Computed values

HSE gives Cu₂CdSiS₄ (space group No. 31) a calculated least direct gap of 2.34 eV. As measured, it has a band gap of 2.45 eV (orthorhombic).
r²SCAN with spin–orbit coupling gives black P (space group Cmce) (remark: The undoped crystal's own electrons and holes change the coefficient by 10 μV/K or more up to 10¹⁹ per cm³ at 300 K, up to 10¹⁹ at 600 K and up to 10²⁰ at 900 K, and the second set's often at heavier doping and lower temperature too. Those values, of which some even have their sign reversed, hang on the gap, and on giving electrons and holes the same relaxation time. r2SCAN can close a real gap. HSE06 gives these bands a gap of 0.41 eV) a undoped conductivity over relaxation time (a, 300 K) of 0.096 ×10¹⁸ per Ω m s, a undoped conductivity over relaxation time (a, 600 K) of 0.48 ×10¹⁸ per Ω m s, a undoped conductivity over relaxation time (a, 900 K) of 1.5 ×10¹⁸ per Ω m s, a undoped conductivity over relaxation time (b, 300 K) of 0.39 ×10¹⁸ per Ω m s, a undoped conductivity over relaxation time (b, 600 K) of 1.4 ×10¹⁸ per Ω m s and a undoped conductivity over relaxation time (b, 900 K) of 3.2 ×10¹⁸ per Ω m s.
GGA-PBEsol gives BaZnPb₆ (space group No. 123) a volume of 32 Å³/atom.
r²SCAN+U fit to orders, Monte Carlo gives pyrochlore Lu₂V₂O₇ a Curie temperature by the fit to orders of 60 K. In experiments on Lu2V2O7 (Fd-3m), the Curie temperature is 74 K (pyrochlore).
r²SCAN predicts that LaMgPdAg (space group No. 160) has a unscreened plasma energy of free electrons of 4.59 eV, a least unscreened plasma energy over polarisations of 3.14 eV, a lowest plasmon of 10.07 eV, a plasmonic quality −ε1/ε2 at 633 nm of 0.56, a sunlight absorbed by an opaque piece of 39 % and a daylight through a 10 nm film of 41 %.
PBEsol+SOC gives C₈H₅NiS₅ (space group No. 4) (at 1.5 GPa) a magnetic moment of 0.1 μB/atom.
r²SCAN predicts that PdPt₂ (space group No. 139) has a mean Bader basin volume (Pd) of 13.9 Å³ and a mean Bader basin volume (Pt) of 15.8 Å³.
GGA-PBEsol predicts that MgB₂S₄ (space group No. 87) has a formation energy of -0.7 eV/atom.